Zn2Ga12Al5 (C2/m) was studied in DFT-r2SCAN, where its ΔE_hull equals 126 meV atom⁻¹, its atomisation energy per atom equals 2.77 eV per atom, its DOS at the Fermi level equals 0.34 per eV per atom, its Sommerfeld parameter γ from the bare DOS at E_F equals 15.4 mJ/(mol K²) and its ρ equals 5.48 g/cm3.

CaPdSi2Zn (I-4m2) was studied in DFT-r2SCAN, where its ΔE_hull equals 0.0 meV atom⁻¹, its atomisation energy per atom equals 4.01 eV per atom, its DOS at the Fermi level equals 0.27 per eV per atom, its Sommerfeld parameter γ from the bare DOS at E_F equals 3.15 mJ/(mol K²) and its ρ equals 5.14 g/cm3.

Within DFT-r2SCAN, AgGa2In2 (Ibam) is found to have a ΔE_hull of 86 meV atom⁻¹, an atomisation energy per atom of 2.62 eV per atom, a DOS at the Fermi level of 0.34 per eV per atom, a Sommerfeld parameter γ from the bare DOS at E_F of 3.95 mJ/(mol K²) and a ρ of 7.17 g/cm3.

Within DFT-r2SCAN, FePt8Al2 (C2/m) is found to have a ΔE_hull of 80 meV atom⁻¹, an atomisation energy per atom of 5.75 eV per atom, a DOS at the Fermi level of 0.67 per eV per atom, a Sommerfeld parameter γ from the bare DOS at E_F of 17.5 mJ/(mol K²), a ρ of 17.07 g/cm3 and a formation enthalpy with spin-orbit coupling of -0.517 eV per atom.

Within DFT-r2SCAN, Cu2MgZn4 (I4/mmm) is found to have a ΔE_hull of 82 meV atom⁻¹, an atomisation energy per atom of 2.27 eV per atom, a DOS at the Fermi level of 0.30 per eV per atom, a Sommerfeld parameter γ from the bare DOS at E_F of 4.90 mJ/(mol K²) and a ρ of 6.90 g/cm3.

AuCu4Mn (Cmmm) was studied in DFT-r2SCAN, where its ΔE_hull equals 48 meV atom⁻¹, its atomisation energy per atom equals 3.77 eV per atom, its DOS at the Fermi level equals 0.34 per eV per atom, its Sommerfeld parameter γ from the bare DOS at E_F equals 4.86 mJ/(mol K²), its ρ equals 10.69 g/cm3 and its formation enthalpy with spin-orbit coupling equals -0.078 eV per atom.

Within DFT-r2SCAN, Cu5PtZn6 (Cmmm) is found to have a ΔE_hull of 17 meV atom⁻¹, an atomisation energy per atom of 3.02 eV per atom, a DOS at the Fermi level of 0.26 per eV per atom, a Sommerfeld parameter γ from the bare DOS at E_F of 7.4 mJ/(mol K²), a ρ of 9.78 g/cm3 and a formation enthalpy with spin-orbit coupling of -0.187 eV per atom.

Al2MgRh4Zn (P4/mmm) was studied in DFT-r2SCAN, where its ΔE_hull equals 0.0 meV atom⁻¹, its atomisation energy per atom equals 4.89 eV per atom, its DOS at the Fermi level equals 0.26 per eV per atom, its Sommerfeld parameter γ from the bare DOS at E_F equals 4.88 mJ/(mol K²) and its ρ equals 8.55 g/cm3.

AlRhYb (Pnma) was studied in DFT-r2SCAN, where its ΔE_hull equals 0.0 meV atom⁻¹, its atomisation energy per atom equals 4.55 eV per atom, its DOS at the Fermi level equals 0.87 per eV per atom, its Sommerfeld parameter γ from the bare DOS at E_F equals 6.18 mJ/(mol K²), its ρ equals 8.98 g/cm3 and its formation enthalpy with spin-orbit coupling equals -0.891 eV per atom.

Within DFT-r2SCAN, LaScSn (I4/mmm) is found to have a ΔE_hull of 0.0 meV atom⁻¹, an atomisation energy per atom of 4.52 eV per atom, a DOS at the Fermi level of 0.55 per eV per atom, a Sommerfeld parameter γ from the bare DOS at E_F of 3.90 mJ/(mol K²), a ρ of 5.64 g/cm3 and a formation enthalpy with spin-orbit coupling of -0.781 eV per atom.

AgAlBa2 (P21/m) was studied in DFT-r2SCAN, where its ΔE_hull equals 44 meV atom⁻¹, its atomisation energy per atom equals 2.85 eV per atom, its DOS at the Fermi level equals 0.48 per eV per atom, its Sommerfeld parameter γ from the bare DOS at E_F equals 4.52 mJ/(mol K²) and its ρ equals 4.59 g/cm3.

Within DFT-r2SCAN, FeZn15 (P-6m2) is found to have a ΔE_hull of 20 meV atom⁻¹, an atomisation energy per atom of 1.66 eV per atom, a DOS at the Fermi level of 0.26 per eV per atom, a Sommerfeld parameter γ from the bare DOS at E_F of 9.9 mJ/(mol K²) and a ρ of 7.77 g/cm3.